crystal	space group	method	result
BeNiU	Pnma	DFT (r2SCAN)	volume of the unit cell (Z = 4) 180.4 Å³
AlB2Sb3	P-6m2	r²SCAN+D4	volume of the unit cell 275.0 Å³; number of formula units Z 2
Ta11W5	Pm	DFT (r2SCAN)	volume of the unit cell (16 atoms) 276.2 Å³
Zn2GeO4	R-3	DFT (r2SCAN)	volume of the unit cell (hexagonal axes) 1680 Å³; number of atoms in the cell 126